Simulation summary

compound & space group & functional & result \\
\hline
Cs4Cu2BiAs & Amm2 & r2SCAN+rVV10 & electron density of states mass 0.91 m_e; effective density of conduction states at 300 K 2.2e+19 per cm³; distance to the next conduction band 0.31 eV; hole mass 2.1 m_e; hole density of states mass 3.0 m_e; effective density of valence states at 300 K 1.3e+20 per cm³ \\
Mn$_{2}$TiS$_{4}$ & C2/m & DFT (r2SCAN) & electron density of states mass 1.2 m_e; effective density of conduction states at 300 K 3.2e+19 per cm³; distance to the next conduction band of its spin 0.77 eV; hole mass 1.2 m_e; hole density of states mass 4.5 m_e; effective density of valence states at 300 K 2.4e+20 per cm³ \\
SiBr4 & P21/c & r2SCAN+rVV10 & electron density of states mass 0.85 m_e; effective density of conduction states at 300 K 2e+19 per cm³; distance to the next conduction band 0.11 eV; hole mass 4.7 m_e; hole density of states mass 5.1 m_e; effective density of valence states at 300 K 2.9e+20 per cm³ \\
Li4ZnSeO6 & C2 & DFT (r2SCAN) & electron density of states mass 0.70 m_e; effective density of conduction states at 300 K 1.5e+19 per cm³; distance to the next conduction band 3.92 eV; hole mass 2.9 m_e; hole density of states mass 6.3 m_e; effective density of valence states at 300 K 3.9e+20 per cm³ \\